Computed values

We ran r2SCAN+D3(BJ) on ZnAg4Sc5 (space group P4/mmm) and found that its cell volume V is 192.1 Å³, its number of atoms in the cell is 10 and its volume per atom is 19.21 Å³. When SnB2O3F2 (space group P31m) is calculated with r²SCAN, the cell volume V (8 atoms) is 84.16 Å³ and the volume per atom is 10.52 Å³. We ran PET-OMat-S (machine-learned potential) on AcN (space group P63mc) and found that its cell volume V (Z = 2) is 100.6 Å³. When SnCdNa2Se4 (space group I-4) is calculated with r2SCAN+rVV10, the cell volume V is 471.8 Å³ and the number of formula units Z is 2. When Sc4SiS4 (space group Cc) is calculated with r²SCAN, the cell volume V (Z = 4) is 705.0 Å³ and the volume per atom is 19.58 Å³. We ran r²SCAN on Y3Ni2RuGa3 (space group P-62m) and found that its cell volume V (9 atoms) is 162.5 Å³. When RbWCl6 (space group R-3) is calculated with r2SCAN+rVV10, the cell volume V (hexagonal axes, Z = 3) is 629.5 Å³. We ran r2SCAN+SOC on AgBa2KBr6 (space group R3) and found that its cell volume V (hexagonal axes, 30 atoms) is 1151 Å³. We ran MACE-MPA-0 (machine-learned potential) on Ti3Fe (space group C2/m) and found that its cell volume V is 118.4 Å³ and its number of atoms in the cell is 8. When Sb2Te (space group Cmcm) is calculated with r2SCAN+rVV10, the cell volume V (12 atoms) is 363.2 Å³. When tungsten(IV) telluride (space group C2/m) is calculated with rev-vdW-DF2, the cell volume V is 315.1 Å³ and the number of formula units Z is 4. When Na2AmO2(BO3) (space group Cmcm) is calculated with r²SCAN, the cell volume V (36 atoms) is 448.2 Å³. We ran PET-OMat-S (machine-learned potential) on TaW2ZrSi4 (space group C2/m) and found that its cell volume V (16 atoms) is 254.2 Å³. When CsRbI2O6 (space group Pm) is calculated with MACE-MPA-0 (machine-learned potential), the cell volume V is 210.6 Å³ and the number of formula units Z is 1. We ran PBEsol on In5ZnY (space group P4/mmm) and found that its cell volume V (7 atoms) is 165.3 Å³. When Pt3Fe13 (space group Pm-3m) is calculated with r²SCAN, the cell volume V (16 atoms) is 202.7 Å³.